With HSE06, we obtain for a Cl atom occupying an O lattice site in octalithium plumbate [R-3, no. 148] (remark: further charges may be stable) a (0/+1) defect level above the top of the valence band of 3.44 eV, a donor ionization energy (0/+1) of 0.65 eV, an acceptor ionization energy (-1/0) of 3.47 eV and a (-1/0) defect level below the bottom of the conduction band of 0.61 eV.